{"formula": "CuAu-I-type MnIr", "xc": "r²SCAN", "net moment [μB/formula unit]": 0.00}